Calculated properties

At the r²SCAN level, tetragonal AuPd6Ge (P4/mmm, No. 123) shows an occupation n_4p per Ge atom of 2.5 and an occupied Ge 4p band center relative to the Fermi level of -4.42 eV.
According to r2SCAN+rVV10, triclinic Sb3SeS3 (P-1, No. 2) has a V_zz at the Se nucleus of -35.9 ×10²¹ V/m² and an EFG asymmetry (Se) of 0.25.
According to r2SCAN+rVV10, orthorhombic CuLaSrTeSe2 (Cmcm, No. 63) has a mean Bader charge on strontium atoms of 1.52 e, a mean Bader charge on lanthanum atoms of 1.79 e, a mean Bader charge on copper atoms of 0.20 e, a mean Bader charge on tellurium atoms of -1.08 e and a mean Bader charge on selenium atoms of -1.21 e.
According to Meep, on r2SCAN+U, rhombohedral V4Cu3CaO12 (R-3, No. 148) (gap: HSE06, wavelength: 365, period: 100, width: 30, height: 150) has a 365 nm extinction ratio as a wire-grid polarizer of 15.4 dB and a transmission of the wire grid at 365 nm of 72 %.
According to r2SCAN with HSE06 band edges, As_Si in chalcopyrite BeSiAs2 has a N_unpaired (q = +1) of 0.00, a N_unpaired (q = 0) of 1 and a N_unpaired (q = -1) of 0.00.
At the r2SCAN+rVV10 level, tetragonal GeTe2 (I-42d, No. 122) shows a ΔE_f of -0.02 eV/atom.
According to r²SCAN, Mo2CrPtN (P4/mmm) has an average volume per atom of 13.2 A^3/atom.
At the revTPSS level, tetragonal Zr3Si (I-4, No. 82) shows a net magnetization of 0.00 μ_B/atom.
At the MEAM (force field) level, tetragonal AlN (P4_2/mnm, No. 136) (+2% equibiaxial strain in (110), other strain components zero) (remark: doubtful: it relaxed to a cell whose proportions differ from the given one's by over 8%) shows a strain-induced change in total energy of 13.74 meV per atom and an average in-plane normal stress (+ tensile, − compressive) of 9.650 GPa.
According to r²SCAN, tetragonal Ag2SrO4 (I4_1/a, No. 88) has an electron effective mass of 2.80 m_0.
According to r²SCAN, tetragonal In3AuK (I4mm, No. 107) has an optical dielectric constant (real part, 633 nm) of -9.2 and an imaginary relative permittivity (2nk) at 633 nm of 14.
According to r2SCAN+U, RbV(SO4)2 (R-3) has a first moment of the normalized rubidium partial phonon density of states of 72 1/cm, a first moment of the normalized vanadium partial phonon density of states of 294 1/cm, a first moment of the normalized sulfur partial phonon density of states of 683 1/cm and a first moment of the normalized oxygen partial phonon density of states of 514 1/cm.